Calculations on cubic niobium(III) nitride [Pm-3m] (keeping the NbO lattice) with HSE06 yield a lowest optical phonon at the zone centre (negative if imaginary) of 170.5 cm⁻¹.

With r2SCAN, we obtain for Li6TeO6 [R-3] a strongest Raman line of 702 cm-1, a strongest Raman line percent of area of 46, a strongest Raman line efficiency of 180 ×10⁻⁹ per cm per sr, a total Raman efficiency of 390 ×10⁻⁹ per cm per sr and a mean electronic permittivity of 2.90.

Calculations on rhombohedral CoGe(BO3)2 [R-3] with r2SCAN+U shifted to the HSE06 gap yield a refractive index at 589 nm (across c) of 1.87 and a refractive index at 589 nm (along c) of 1.79.

With r2SCAN+rVV10 with HSE06 band edges, we obtain for Ge vacancy in RbGe3As3 [Pnma] (site 4c at 0.41 0.25 0.74, in the growth that favours it most) (remark: further charges may be stable) a formation energy with Fermi level in mid gap of 1.65 eV.

With r2SCAN, we obtain for rhombohedral Be3(BO3)2 [R-3c] a net moment of 0.00 μB per atom.

With HSE06 + SOC, we obtain for monoclinic RbSc5Te8 (rubidium scandium telluride) [C2/m] a undoped conductivity over relaxation time (600 K) of 0.0057 ×10¹⁸ per Ω m s and a undoped conductivity over relaxation time (900 K) of 0.10 ×10¹⁸ per Ω m s.

With HSE06, we obtain for CdSnGeSbP [P1] a volume of 26.2 Å³ per atom.

Calculations on rhombohedral In5N2P2As [R3m] with r2SCAN yield a volume of 21.9 Å³ per atom.